Computed values

crystal; space group; theory; result
tetragonal Pb4AuRh; I422; LDA; "cell volume (12 atoms) 277.0 Å³; volume per atom 23.08 Å³"
orthorhombic CoMn5SiAs3; Cmc21; PBE; "cell volume 536.8 Å³; number of atoms in the cell 40; volume per atom 13.42 Å³"